| crystal | space group | theory | remark | result |
|---|---|---|---|---|
| Co₇Ge | Fm3̄m | MS-B86bl | - | magnetic moment 10.95 μB/formula unit |
| Sm₂RhAg | Fm3̄m | DFT-PBE | 4f moments left out | magnetic moment 0.00 μB per formula unit |
| KZr₂O₂N | R3̄m | DFT (r2SCAN) | - | net moment 0.30 μB/formula unit |
| Sr₂Cu₂ZnO₂S₂ | I4/mmm | r2SCAN+rVV10 | - | total magnetic moment 0.00 μB per formula unit |
| Sr3ScV2O9 | P-3m1 | r2SCAN+U | - | net magnetic moment 1.00 μB/formula unit |
| BaSrPrNbO₆ | P1̄ | HSEsol | 4f moments left out | total spin moment 0.00 μB/formula unit |
| MnMoCS | P6̄m2 | PW91 | another spin order may be lower | total spin moment per formula unit 2.21 μB |
| cobalt phosphorus trisulfide | C2/m | HSEsol | in its own antiferromagnetic order | net magnetisation 0.00 μB per formula unit |
| Ba₄AsBr₅ | Immm | r2SCAN+rVV10 | - | net magnetic moment 0.00 μB per formula unit |
| chromium niobate | Cmmm | DFT (r2SCAN) | - | magnetic moment per formula unit 0.00 μB |
| La3CrGeSi | Pnma | DFT-PBE | another spin order may be lower | total magnetic moment 3.04 μB per formula unit |
| copper indium diselenide | P4₁2₁2 | DFT (r2SCAN) | - | magnetic moment 0.00 μB per formula unit |
| Ba2CrO4 | I4/mmm | DFT (LDA) | another spin order may be lower | total magnetic moment 1.97 μB per formula unit |
| TiVGe | I4/mmm | DFT (r2SCAN) | - | magnetic moment per formula unit 0.00 μB |
| RbCr₃O₈ | P3̄ | r2SCAN+U | the magnetic order is undecided | magnetic moment per formula unit 3.0 μB |
| YNi₂Si₂ | I4/mmm | DFT (r2SCAN) | - | magnetic moment 0.00 μB per formula unit |
| CaNiZnSi₂ | I4̄m2 | DFT (r2SCAN) | - | total magnetic moment 0.00 μB/formula unit |
| CoPt₅Ge | P4/mmm | DFT-PBE | - | net moment m per formula unit 0.00 μB |
| CuInTiS₄ | Imma | DFT (r2SCAN) | - | magnetic moment 0.00 μB per formula unit |
| GdCu₃O₃ | Pccn | DFT (r2SCAN) | - | magnetic moment per formula unit 0.00 μB |
| MnAs₂S₄ | Ibam | r2SCAN+rVV10 | - | magnetic moment 0.00 μB per formula unit |
| NiCuAl | P3̄m1 | DFT (r2SCAN) | - | magnetic moment 0.00 μB per formula unit |
| Fe7Co5MnNi | P4mm | N12 | another spin order may be lower | net magnetic moment 27.94 μB/formula unit |
| Li₂USeS₂ | C2/m | DFT (r2SCAN) | - | net magnetic moment 2.00 μB per formula unit |
| ZrFeOs2B2 | Cmmm | DFT-PBEsol | another spin order may be lower | net moment per formula unit 1.31 μB |
| α-gallium oxide | R3̄c | DFT-PBEsol | - | net moment 0.00 μB/formula unit |
| Ag₂HgZn₂ | P4/mbm | r2SCAN+rVV10 | - | magnetic moment per formula unit 0.00 μB |
| Li₂MnSiS₄ | Pna2₁ | DFT (r2SCAN) | - | magnetic moment 0.00 μB per formula unit |
| ScNi₂F₈ | I4̄2m | DFT (r2SCAN) | another spin order may be lower | magnetic moment 5.00 μB per formula unit |
| FeRhIr | I4mm | DFT (r2SCAN) | - | total spin moment 0.00 μB per formula unit |
| tetragonal iron(II) sulfide | - | r2SCAN+rVV10 | - | net magnetisation 0.00 μB per formula unit |
| Cu₃RuO₄ | P1̄ | r2SCANh | - | net magnetisation 0.00 μB per formula unit |